Computed values

LaIrGe3 in I4mm, element: La by PBEsol, harmonic, at constant volume → vibrational heat capacity at 298 K from PBEsol harmonic phonon calculations 118.5 J/(mol K)
Li3Ga2 in R-3m by PET-OMAD-S (machine-learned potential) → third-law entropy at 298.15 K 138.05 J/(mol K)